Computed values

r2SCAN meta-GGA run on CaHf2Sn4 (I4/mmm, #139) finished: volume = 24.3 Å³ per atom
r2SCAN meta-GGA run on Sc8O3N5 (R-3m) finished: field gradient Vzz (O) = 0.62 ×10²¹ V/m², field gradient's asymmetry (O) = 0.32, quadrupole coupling size (O) = 0.383 MHz, highest NQR line (O) = 0.113 MHz
r2SCAN meta-GGA run on CdO4Sb2 (P42/mbc, #135) finished: binding energy of a hydrogen-like donor = 167.3 meV, orbital radius of a hydrogen-like donor = 4.7 Å, static permittivity that screens a point charge = 9.8
r2SCAN with HSE06 band edges run on calcite-type BO3Sc (R-3c, #167), Cl at the O position, defect formation energy minimized over growth conditions (remark: further charges may be stable) finished: formation energy with Fermi level in mid gap = 1.86 eV
r2SCAN+U run on Pb2CrTaO6 (Fm-3m) finished: nearest neighbours (Ta–O) = 1.98 Å, nearest neighbours (Cr–O) = 1.99 Å, nearest neighbours (Pb–O) = 2.81 Å
r2SCAN meta-GGA run on Ca3O8Ta2 (Cmce, #64), at 600 kelvin finished: lattice thermal conductivity = 2.4 W/(m K), isotopically pure lattice thermal conductivity = 2.4 W/(m K), lattice thermal conductivity in 100 nm grains = 2.0 W/(m K), lattice thermal diffusivity = 0.97 mm²/s, isochoric heat capacity = 2.53 MJ/(m³ K), heat capacity weighted anharmonic linewidth percent of frequency = 4.7
EAM (force field) run on Ni2Cu (C2/c), (010) surface, 8.6 Å film finished: surface energy = 2.85 J/m²
r2SCAN meta-GGA run on Cr2CsO8Y (P-3m1, #164) finished: mean Bader basin volume (Cs) = 35.9 Å³, mean Bader basin volume (Y) = 12.8 Å³, mean Bader basin volume (Cr) = 7.4 Å³, mean Bader basin volume (O) = 18.9 Å³